First-principles data

r2SCAN meta-GGA run on Sr15Fe2Ti8O35 [C2/c] (remark: the magnetic order is undecided) finished: largest atomic moment = 3.21 μB, magnetisation = 0.12 T
r²SCAN+U run on ScFeZn2O5 [P6_3/mmc, No. 194] finished: largest atomic moment = 3.78 μB, magnetisation = 0.00 T, lead of parallel spins over the best other order = -226 meV per magnetic atom
r2SCAN meta-GGA run on Ni5GeSe2 [I4/mmm, No. 139] (remark: the magnetic order is undecided) finished: largest atomic moment = 0.29 μB, magnetisation = 0.00 T, size of the spin polarisation at Fermi level = 0.00 %, lead of parallel spins over the best other order = -3 meV per magnetic atom
r²SCAN+U run on manganese(II) oxide (MnO) [P6_3/m, No. 176] finished: largest atomic moment = 3.95 μB, magnetisation = 0.00 T, lead of parallel spins over the best other order = -112 meV per magnetic atom; vs lab value: MnO (Fm-3m): ordered moment 5 μB (for Mn, neutron diffraction)
r²SCAN+U run on Mo7Si16AsO48 [P2, No. 3] (remark: the magnetic order is undecided) finished: largest atomic moment = 1.70 μB, magnetisation = 0.04 T, lead of parallel spins over the best other order = -15 meV per magnetic atom
r2SCAN meta-GGA run on VRuYO6 [P2_1/c, No. 14] finished: largest atomic moment = 0.95 μB, magnetisation = 0.00 T
r²SCAN+U run on Li2Fe3WO8 [C2] finished: largest atomic moment = 3.89 μB, magnetisation = 0.00 T, lead of parallel spins over the best other order = -26 meV per magnetic atom
r²SCAN+rVV10 run on Mo2Cr2Te5 [P-1, No. 2] (remark: the magnetic order is undecided) finished: largest atomic moment = 3.31 μB, magnetisation = 0.00 T, size of the spin polarisation at Fermi level = 0.00 %